First-principles data

We ran r2SCAN with HSE06 band edges on a Li-on-Ca substitution (Li_{Ca}) in Ca₄GeN₄ (space group P2₁/c) (4e (0.42, 0.24, 0.46), under optimal growth conditions for forming this defect) and found that its defect formation energy at the valence band maximum (q = +3) is 0.01 eV, its defect formation energy at the valence band maximum (q = +2) is 0.81 eV, its defect formation energy at the valence band maximum (q = +1) is 1.92 eV, its defect formation energy at the valence band maximum (q = 0) is 1.95 eV and its defect formation energy at the valence band maximum (q = -1) is 2.63 eV. When W₄Ni₂C (space group Fd3̄m) is calculated with r2SCAN meta-GGA, the electronic density of states at the Fermi level N(E_F) is 0.53 per eV per atom. When CoU₂S₅ (space group C2/c) is calculated with r2SCAN meta-GGA, the Drude plasma frequency is 0.68 eV, the RMS Fermi velocity is 1.43 ×10⁵ m/s, the ρλ is 163 ×10⁻¹⁶ Ω m², the lowest free-carrier plasma energy is 0.59 eV, the largest principal plasma frequency is 0.76 eV and the ρλ product along the best axis is 137 ×10⁻¹⁶ Ω m². When Cs₂GaH₃P₄O₁₄ (space group P2₁/c) is calculated with r2SCAN meta-GGA, the computed energy band gap is 5.93 eV. When MgGe₂Bi₂ (space group C2/m) is calculated with r2SCAN+rVV10, the average volume per atom is 28.0 Å3/atom. When BTeF (space group R3m) is calculated with PET-MAD-S 1.6+D3(BJ) (machine-learned potential), the average volume per atom is 19.5 Å3/atom. We ran HSE06 hybrid DFT on CoPO3F·3H2O (space group P-1) and found that its computed energy band gap is 4.66 eV. When a H interstitial defect (Hᵢ) in Zn₂TeSe (space group I4̄2d) (in the growth environment that most promotes this defect) is calculated with r2SCAN+rVV10 with HSE06 band edges, the defect formation energy at the valence band maximum (q = +1) is 1.12 eV and the defect formation energy at the valence band maximum (q = -1) is 3.41 eV. We ran r2SCAN with hybrid band edges on the amorphous AlN₀.₆O₀.₆/tungsten diselenide monolayer interface (remark: a learned potential made the glass; this method failed its lab check) and found that its conduction-edge offset (insulator relative to the semiconductor) is 1.141 eV and its valence-edge offset (barrier for holes) is 1.794 eV. We ran r2SCAN meta-GGA on Fr2LiAsO4 (space group Cmc21) and found that its average Bader volume of Fr is 38.1 Å^3, its average Bader volume of Li is 3.2 Å^3, its average Bader volume of As is 7.9 Å^3 and its average Bader volume of O is 17.9 Å^3. When a Sb-on-S substitution (Sb_{S}) (next to 1 Hf and 2 Ti) in HfTi₂SnS₈ (space group C2/m) (1 out of 32) is calculated with HSE06 hybrid DFT, the D(E) averaged from about 0.4 eV below to about 0.4 eV above E_F is 0.115 states/eV per atom. When TbMoO4Br (space group P-1) is calculated with r2SCAN meta-GGA, the stiffness coefficient c24 is 2.5 GPa, the stiffness coefficient c25 is -0.1 GPa, the stiffness coefficient c26 is 1.8 GPa, the stiffness coefficient c34 is 8.3 GPa, the stiffness coefficient c35 is 5.8 GPa and the stiffness coefficient c36 is -4.6 GPa. When KYS₂ (space group R3̄m) (under biaxial strain of +2% in the (112̄0) plane, other dimensions fixed) is calculated with WC, the strain energy per atom is 6.813 meV per atom and the average in-plane normal stress (+ tensile, − compressive) is 2.063 GPa. We ran r2SCAN meta-GGA on V₂Ag₆C (space group R3̄m) and found that its formation energy from the elements is -0.12 eV atom⁻¹. When a ScInW₂O₈(011̄2) slab (space group P3̄m1) (O-terminated, with O beneath, from the bulk band edges) is calculated with r2SCAN+U, the surface EA is 3.45 eV. We ran HSE06 hybrid DFT on Ba₃ZrRu₂O₉ (space group P6₃/mmc) and found that its computed direct band gap is 1.43 eV. We ran r2SCAN meta-GGA on Li2MgH4 (space group Cmmm) and found that its formation energy from the elements is -0.34 eV atom⁻¹. We ran r2SCAN meta-GGA on Ca₃Ga₃Si₂ (space group Cmcm) and found that its compression modulus is 54 GPa. When YCuIn₅ (space group P4/mmm) is calculated with DFT (PBEsol), the min. optical phonon freq. at Γ (imag. as negative) is 62.98 1/cm, the phonon contribution to the basal-plane electrical resistivity at 300 K is 16.27 μΩ cm, the phonon-limited electrical resistivity ρ_c at 300 K is 17.12 μΩ cm, the λ_e-ph is 0.459 and the electron mean free path (EMFP) at 300 K is 8.460 nm. We ran r2SCAN+SOC on KAuCl₄ (space group P2₁/c) (remark: The undoped crystal's own electrons and holes change the coefficient by 10 μV/K or more up to 10¹⁸ per cm³ at 900 K, and the second set's often at heavier doping and lower temperature too. Those values hang on the gap, and on giving electrons and holes the same relaxation time. r2SCAN usually makes a gap too narrow. HSE06 gives these bands a gap of 2.59 eV; The holes are so heavy that they may hop rather than move in bands, which the calculation assumes) and found that its Seebeck coefficient at zero doping and 900 K with 1/τ(E) ∝ DOS(E) is -844 μV K⁻¹. We ran r2SCAN with HSE06 band edges on interstitial Ga in InGa7As8 (space group F-43m) (in the growth that favours it most) and found that its defect formation energy at the valence band maximum (q = +2) is 2.14 eV, its defect formation energy at the valence band maximum (q = +1) is 2.11 eV and its defect formation energy at the valence band maximum (q = 0) is 3.15 eV. We ran r2SCAN meta-GGA on O on F's site next to a vacancy of Ca in CaF2 (space group Fm-3m) (remark: O_F–v_Ca(-3) may not be converged; O_F–v_Ca can rearrange into a lower defect) and found that its (2-/3-) CTL above the VBM is 5.03 eV. When TaNbN₂ (space group P6̄) is calculated with r2SCAN+SOC, the D(E) averaged from about 0.4 eV below to about 0.4 eV above E_F is 0.147 states/eV per atom. We ran r2SCAN meta-GGA on Sc2Mn2C3 (space group C2/m) (remark: metallic, and in good metals electrons carry most of the heat) and found that its Pugh's ductility index (B/G) is 1.69, its longitudinal wave speed c_L is 7.59 km s⁻¹, its shear sound velocity is 4.36 km s⁻¹, its mean sound speed is 4.85 km s⁻¹, its T_Debye is 635 K and its minimum phonon thermal conductivity is 1.8 W m⁻¹ K⁻¹.